| Formula | Space group | Method | Result |
|---|---|---|---|
| Nd7O5(SeO3)4Cl3 | P-1 | r2SCAN | Bader partial charge averaged over Nd sites 2.25 e; Bader partial charge averaged over Se sites 2.09 e; Bader partial charge averaged over Cl sites -0.78 e; Bader partial charge averaged over O sites -1.28 e |
| CsCu3TiS4 | P21/m | r2SCAN | calculated direct band gap 1.89 eV |